Simulation summary

BaMg₁₁Ag in C2/m, monoclinic was studied in r²SCAN, where its partial DOS of Ba 5d states at EF per eV and Ba atom equals 1.39 and its partial DOS of Ag 4d states at EF per eV and Ag atom equals 0.028.
La3Y2ScTe6 in C2/m was studied in r2SCAN+rVV10, where its partial DOS of La 5d states at EF per eV and La atom equals 0.98, its partial DOS of La 4f states at EF per eV and La atom equals 0.24, its partial DOS of Y 4d states at EF per eV and Y atom equals 0.85, its partial DOS of Sc 3d states at EF per eV and Sc atom equals 1.46, its partial DOS of Te 5s states at EF per eV and Te atom equals 0.007 and its partial DOS of Te 5p states at EF per eV and Te atom equals 0.077.
TiIrPdZn in I4̄m2, tetragonal was studied in r²SCAN, where its partial DOS of Ti 3d states at EF per eV and Ti atom equals 0.63, its partial DOS of Ir 5d states at EF per eV and Ir atom equals 0.19, its partial DOS of Pd 4d states at EF per eV and Pd atom equals 0.12 and its partial DOS of Zn 3d states at EF per eV and Zn atom equals 0.009.
Within r²SCAN, Ba₂YTiO₆ in Fm3̄m, cubic is found to have a partial DOS of Ba 5d states at EF per eV and Ba atom of 0.047, a partial DOS of Y 4d states at EF per eV and Y atom of 0.021, a partial DOS of Ti 3d states at EF per eV and Ti atom of 0.010 and a partial DOS of O 2p states at EF per eV and O atom of 0.71.
Mg₂In₉Bi in P4/mmm, tetragonal was studied in r²SCAN, where its partial DOS of In 5s states at EF per eV and In atom equals 0.12, its partial DOS of In 5p states at EF per eV and In atom equals 0.30, its partial DOS of Bi 6s states at EF per eV and Bi atom equals 0.033 and its partial DOS of Bi 6p states at EF per eV and Bi atom equals 0.53.
Within r²SCAN, LaIrIn₄ in Cmcm, orthorhombic is found to have a partial DOS of La 5d states at EF per eV and La atom of 0.41, a partial DOS of La 4f states at EF per eV and La atom of 0.094, a partial DOS of Ir 5d states at EF per eV and Ir atom of 0.35, a partial DOS of In 5s states at EF per eV and In atom of 0.043 and a partial DOS of In 5p states at EF per eV and In atom of 0.22.
La2MgPd4Ge3 in P-4m2 was studied in r²SCAN, where its partial DOS of La 5d states at EF per eV and La atom equals 0.65, its partial DOS of La 4f states at EF per eV and La atom equals 0.075, its partial DOS of Pd 4d states at EF per eV and Pd atom equals 0.25, its partial DOS of Ge 4s states at EF per eV and Ge atom equals 0.025 and its partial DOS of Ge 4p states at EF per eV and Ge atom equals 0.49.
Within r²SCAN, SrScAu₂ in P4/mmm, tetragonal is found to have a partial DOS of Sr 4d states at EF per eV and Sr atom of 0.87, a partial DOS of Sc 3d states at EF per eV and Sc atom of 1.02 and a partial DOS of Au 5d states at EF per eV and Au atom of 0.086.
Sc3Al4 in Immm was studied in r²SCAN, where its partial DOS of Sc 3d states at EF per eV and Sc atom equals 0.81 and its partial DOS of Al 3p states at EF per eV and Al atom equals 0.21.
TaCoRuIr in Pmmm, orthorhombic was studied in r²SCAN, where its partial DOS of Ta 5d states at EF per eV and Ta atom equals 0.23, its partial DOS of Co 3d states at EF per eV and Co atom equals 0.71, its partial DOS of Ru 4d states at EF per eV and Ru atom equals 0.86 and its partial DOS of Ir 5d states at EF per eV and Ir atom equals 0.48.
Mg₂Pd₈Sb in Immm, orthorhombic was studied in r²SCAN, where its partial DOS of Pd 4d states at EF per eV and Pd atom equals 0.23, its partial DOS of Sb 5s states at EF per eV and Sb atom equals 0.058 and its partial DOS of Sb 5p states at EF per eV and Sb atom equals 0.50.
Sc4Rh2CuAg in R-3m was studied in r²SCAN, where its partial DOS of Sc 3d states at EF per eV and Sc atom equals 0.64, its partial DOS of Rh 4d states at EF per eV and Rh atom equals 0.36, its partial DOS of Cu 3d states at EF per eV and Cu atom equals 0.12 and its partial DOS of Ag 4d states at EF per eV and Ag atom equals 0.082.